First-principles data

PBEsol+DMFT run on titanium gallium boride Ti₂GaB₆ (R3̄m, no. 166) finished: electronic specific heat coefficient C_el/T = 4.617 mJ/(mol K²)
PBEsol+DMFT run on GaPd2Cu (Fm-3m) finished: electronic specific heat coefficient C_el/T = 3.464 mJ/(mol K²)
PBEsol+DMFT run on NbPdSi (Pnma), +2% uniaxial strain along [100] finished: electronic specific heat coefficient C_el/T = 4.572 mJ/(mol K²)
PBEsol+DMFT run on WNi₂Au intermetallic (P4/mmm, no. 123), in the WNi₂Cu lattice finished: electronic specific heat coefficient C_el/T = 5.092 mJ/(mol K²)
PBEsol+DMFT run on magnesium scandium chromium oxide Mg₂ScCrO₆ (C2/m, no. 12), in the Mg₂ScMoO₆ lattice finished: electronic specific heat coefficient C_el/T = 38.91 mJ/(mol K²)
PBEsol+DMFT run on ordered CoSi₀.₅Ge₀.₅ (P2₁, no. 4), in the Ru₂SiGe lattice finished: electronic specific heat coefficient C_el/T = 2.132 mJ/(mol K²)
PBEsol+DMFT run on WFe₂Ni intermetallic (P4/mmm, no. 123), biaxial ε_∥ = +0.8%, (001) plane finished: electronic specific heat coefficient C_el/T = 15.596 mJ/(mol K²)
PBEsol+DMFT run on vanadium tantalum silicide VTa₂Si₂ (P4/mbm, no. 127) finished: electronic specific heat coefficient C_el/T = 10.830 mJ/(mol K²)
PBEsol+DMFT run on Sr₂Ni₃ intermetallic (P3̄m1, no. 164) finished: electronic specific heat coefficient C_el/T = 16.205 mJ/(mol K²)
PBEsol+DMFT run on palladium iridium telluride PdIrTe₃ (Cmc2₁, no. 36), (110) surface plane, 8.0 Å slab finished: electronic specific heat coefficient C_el/T = 7.495 mJ/(mol K²)
PBEsol+DMFT run on AuPd2 (Fm-3m) finished: electronic specific heat coefficient C_el/T = 11.724 mJ/(mol K²)
PBEsol+DMFT run on NbPt intermetallic (P4/mmm, no. 123) finished: electronic specific heat coefficient C_el/T = 3.288 mJ/(mol K²)
PBEsol+DMFT run on Y₂Mo₂O₇ pyrochlore finished: electronic specific heat coefficient C_el/T = 126.6 mJ/(mol K²)
PBEsol+DMFT run on Sr4NiPtCu2P4 (Imm2) finished: electronic specific heat coefficient C_el/T = 6.84 mJ/(mol K²)
PBEsol+DMFT run on Na2Pd3 (C2/m) finished: electronic specific heat coefficient C_el/T = 4.985 mJ/(mol K²)
PBEsol+DMFT run on yttrium ruthenium phosphide YRu₂P₂ (I4/mmm, no. 139), +3.38% [100]/[001] shear strain finished: electronic specific heat coefficient C_el/T = 4.740 mJ/(mol K²)